Task: estimate the r2SCAN result for Mg$_2$BC$_2$ [No. 139].
Answer: lowest optical phonon at the zone centre (negative if imaginary) 231.1 cm⁻¹